Simulation summary

| Compound | Symmetry | Case | Method | Remark | Result |
|---|---|---|---|---|---|
| rhodium platinum boride (Rh2PtB2) | Cc | - | r²SCAN | - | plasma energy 3.05 eV; square root of the mean-square Fermi velocity 3.69 ×10⁵ m/s; product of electrical resistivity ρ and carrier mean free path λ 21.2 ×10⁻¹⁶ Ω m²; ωp,min 2.96 eV; largest principal value of ωp 3.20 eV; ρλ product along the best axis 19.4 ×10⁻¹⁶ Ω m² |
| vanadium dioxide(A) | P4/ncc | for T = 600 K | r2SCAN+U | - | phonon thermal conductivity in the a direction inside one 100 nm grain 2.9 W/m-K; phonon thermal conductivity in the b direction inside one 100 nm grain 2.9 W/m-K; c-axis κph within one 100 nm crystallite 4.2 W/m-K |
| B2 Ge1 Mg2 Rh5 | P4/mbm | - | r²SCAN | - | incompressibility 208 GPa |
| Ag1 As1 Ga2 Se2 | I-4m2 | arsenic vacancy defect, under the most favorable growth conditions for the defect | r2SCAN+rVV10 with HSE06 band edges | further charges may be stable | formation energy with the Fermi level at midgap 3.03 eV |
| Tl2CeF6 | Immm | - | r²SCAN | - | electron effective mass m* 24.00 m_e |
| intermetallic La2PdZn3Al4 | P-4m2 | - | r²SCAN | - | zinc 3d occupation number per atom 9.9; barycentre of the filled part of the Zn 3d band referenced to the Fermi energy -7.51 eV; aluminum 3p occupation number per atom 2.6; barycentre of the filled part of the Al 3p band referenced to the Fermi energy -2.63 eV |
| strontium palladium indium arsenide (Sr2Pd3InAs4) | P-4m2 | - | r²SCAN | - | volume-specific absorption cross-section σ_abs/V of a small sphere in H₂O (400–700 nm) 20 μm²/μm³; volume-specific absorption cross-section σ_abs/V of a small sphere in H₂O (700–1350 nm) 8.9 μm²/μm³ |
| ordered Cd0.25Zn0.75Se | P63mc | - | r2SCAN+rVV10 | - | incompressibility 63 GPa |
| vanadium tin oxide (V3SnO8) | Immm | - | r²SCAN | - | E_form -2.4 eV per atom |
| RbLaCu2P2 | P-3m1 | - | r²SCAN | - | cell volume per atom 22 Å3/atom |
| intermetallic Fe4AgAl5 | P4/mmm | (001) surface plane, Ag termination above Al and, on the other side, Al termination above Fe and Al | r²SCAN | - | γ_avg 1.08 J m⁻²; mean direction-averaged surface stress (tensile positive) 2.0 N/m |
| intermetallic TaNbW | Fmm2 | - | r2SCAN+rVV10 | - | incompressibility 228 GPa |
| potassium neodymium palladium oxide (KNdPdO3) | C2/m | - | r²SCAN | without LO-TO splitting | maximum zone-center phonon frequency (no LO-TO splitting) 647 cm⁻¹ |
| CsCl-type RhIn | - | (111) surface plane, a half-occupied layer of In termination above Rh | r²SCAN | - | γ_surf 1.5 J m⁻² |
| Al2 Se2 Te2 Zn1 | P1 | for T = 600 K | r2SCAN+rVV10 | - | cubic force at classical thermal amplitudes (% of harmonic) 26; percent of heat-carrying phonon scattering due to four-phonon processes 14; Wigner coherence term as a percentage of total κL 2 |
| VPd5Au4 | P4/mmm | - | r²SCAN | - | ⟨V_Bader⟩(V) 10.4 Å3; ⟨V_Bader⟩(Pd) 15.7 Å3; ⟨V_Bader⟩(Au) 17.3 Å3 |
| Ca2 Ge3 O10 Si1 | P-1 | - | r²SCAN | - | E_form -2.5 eV per atom |
| S3 Se4 Si1 Y8 | R-3m | - | r²SCAN | - | ⟨V_Bader⟩(Y) 15.8 Å3; ⟨V_Bader⟩(Si) 32.4 Å3; ⟨V_Bader⟩(Se) 31.8 Å3; ⟨V_Bader⟩(S) 27.7 Å3 |
| Ge1 La1 Sb1 | Cmcm | - | r2SCAN+rVV10 | - | N(EF) 0.29 per eV per atom |
| Na6 O9 Se2 | Fm-3m | - | r²SCAN | - | E_form -1.5 eV per atom |
| As2 In2 Te5 | P-3m1 | - | r2SCAN, for the best-conducting or the mean polarisation | - | first plasmon energy Ep (best-conducting or mean polarisation) 16.84 eV |
| Ti5Co3 | P4/mmm | - | r²SCAN | - | electronic DOS in a window of about ±0.2 eV centered on the Fermi energy 0.686 states/eV per atom; spin polarization near the Fermi level 16.10 %; largest local spin magnetic moment μ_spin 1.340 μB |
| gallium tantalum fluoride (GaTa2F11) | Ibam | - | r²SCAN | - | ρ 4.50 g/cm³ |
| C34H18O2 | C2 | - | r2SCAN+rVV10 | - | electron effective mass m* 9.20 m_e |